When BiAlCl6 (P21/c) is calculated with r2SCAN+rVV10, the stiffness matrix element C46 is 2.2 GPa.

We ran r²SCAN on Rb₂AsF₅ (Cmcm, no. 63) and found that its per-atom electron population of the occupied Rb(4p) states is 6.0, its occupied Rb 4p band center relative to the valence band maximum is -8.50 eV, its per-atom electron population of the occupied As(4s) states is 1.6, its occupied As 4s band center relative to the valence band maximum is -6.69 eV, its per-atom electron population of the occupied As(4p) states is 1.4 and its occupied As 4p band center relative to the valence band maximum is -4.34 eV.

When GaCd₂AuS₄ (I4̄2m, no. 121) is calculated with DFT-LDA, the theoretical E_g is 0.17 eV.

When Al₅W (P6₃22, no. 182) is calculated with r²SCAN, the mean W on-site force constant is 237 N/m and the mean Al on-site force constant is 136 N/m.

We ran r2SCAN+rVV10 on Sn2AsSe (R-3m) and found that its ρλ figure of merit along the worst transport axis is 12.5 ×10⁻¹⁶ Ω m².

We ran r2SCAN+rVV10 on Sn₂Ba₂As₂P (C2/m, no. 12) and found that its E_F-referenced center of mass of the occupied As 4s partial DOS is -10.13 eV, its per-atom electron population of the occupied As(4p) states is 4.2, its E_F-referenced center of mass of the occupied As 4p partial DOS is -1.96 eV, its per-atom electron population of the occupied P(3p) states is 4.4 and its E_F-referenced center of mass of the occupied P 3p partial DOS is -1.95 eV.

When BiGaAu₆ (P4/mmm, no. 123) is calculated with r²SCAN, the Bi NQCC (absolute value) is 212 MHz and the highest-frequency Bi NQR line is 35.4 MHz.

When MnZn₂Te₃ (Cc, no. 9) is calculated with r2SCAN+rVV10, the largest magnetic moment from the spin density integrated over an atomic sphere is 4.33 μB and the energy of the lowest competing magnetic order relative to the lowest altermagnetic order is -4.3 meV per magnetic atom.